DFT results

Task: estimate the r2SCAN+rVV10 with HSE06 band edges result for O on Se's site in AgInP2Se6 (space group P-31c).
Answer: unpaired electrons (charge +1) 1 and unpaired electrons (charge 0) 0.00

Q: What does r2SCAN give for Au6BaSi2 (space group No. 123)?
A: The nearest neighbours (Au–Si) is 2.37 Å and the nearest neighbours (Ba–Au) is 3.27 Å.

Task: estimate the HSE06 result for InZn2SbO6 (space group No. 146).
Answer: lattice thermal conductivity along a at 300 K by the Boltzmann equation in HSE06 5.08 W/(m K), lattice thermal conductivity along b at 300 K by the Boltzmann equation in HSE06 5.08 W/(m K), lattice thermal conductivity along c at 300 K by the Boltzmann equation in HSE06 4.85 W/(m K), free path beyond which half of the heat is carried at 300 K by the Boltzmann equation in HSE06 36.7 nm, mean lattice thermal conductivity with one isotope of each element at 300 K by the Boltzmann equation in HSE06 5.04 W/(m K) and share of the heat-carrying phonons' scattering that is by four-phonon collisions at 300 K by the Boltzmann equation in HSE06 12.0 %

Task: estimate the r2SCAN+U result for Co7MgB16O32 (space group No. 5).
Answer: volume 7.9 Å³/atom

Q: What does r2SCAN give for LaNiSb (space group P63mc)?
A: The field gradient Vzz (La) is -2.85 ×10²¹ V/m², the field gradient's asymmetry (La) is 0.00, the quadrupole coupling size (La) is 14.2 MHz, the highest NQR line (La) is 3.05 MHz, the field gradient Vzz (Ni) is 5.15 ×10²¹ V/m² and the field gradient's asymmetry (Ni) is 0.00.

Task: estimate the r2SCAN result for AlAuLa (space group No. 62).
Answer: elastic constant (C11) 132 GPa, elastic constant (C12) 44.2 GPa, elastic constant (C13) 66.0 GPa, elastic constant (C22) 122 GPa, elastic constant (C23) 60.3 GPa and elastic constant (C33) 62.8 GPa

Q: What does r2SCAN give for CuNaTe2(10-4) surface (space group No. 14)?
A: The surface energy is 0.24 J/m2.

Task: estimate the PBEsol result for SnBa2OS3 (space group No. 71).
Answer: volume 23.7 Å³/atom

Q: What does BLYP give for ZnScAsO (space group No. 166)?
A: The hole mass (harmonic mean over directions) is 0.316 m_e.

Task: estimate the r2SCAN+rVV10 result for AgSbSe3 (space group No. 12).
Answer: elastic constant (C44) 16.3 GPa, elastic constant (C55) 7.5 GPa, elastic constant (C66) 7.5 GPa, elastic constant (C15) -6.5 GPa, elastic constant (C25) -3.8 GPa and elastic constant (C35) 3.9 GPa

Q: What does GAM give for In3Ir4Fe (space group No. 123) (+2.4% biaxial strain in the (001) plane) (remark: doubtful: it relaxed to a cell whose proportions differ from the given one's by over 8%)?
A: The magnetic moment is 0.60 μB/atom.

Q: What does r2SCAN give for Y3Rh2IrIn3 (space group P-62m)?
A: The states at the Fermi level is 0.59 per eV per atom.